Computed values

[PET-OMat-S (machine-learned potential)] Ca₃NbVO₈ (space group Cm) (remark: doubtful: the cell and its end members may not have kept one structure): energy of mixing ΔE_mix (reference states: Ca₃V₂O₈ and Ca₃Nb₂O₈, both in space group C2/m) = 9.518 meV/atom